{"formula": "ZrIn2Ga", "sg": "I4/mmm", "xc": "r²SCAN-L", "volume of the unit cell [Å³]": 166.5, "number of formula units Z": 2}
{"formula": "orthorhombic PbZrO3", "sg": "No. 38", "xc": "SevenNet-l3i5 (machine-learned potential)", "volume of the unit cell (10 atoms) [Å³]": 152.4}
{"formula": "FeIr2Rh", "sg": "I-4m2", "xc": "r2SCAN meta-GGA", "volume of the unit cell (8 atoms) [Å³]": 109.3}
{"formula": "Ta2Ir5RuGe4", "sg": "I4/mmm", "xc": "DFT (PBEsol)", "volume of the unit cell [Å³]": 347.3, "number of atoms in the cell": 24}